According to r2SCAN, B27 FeB has an E_form of -0.25 eV atom⁻¹. Measurements on FeB (Pnma) find a formation enthalpy of -17 kcal/mol (298 K).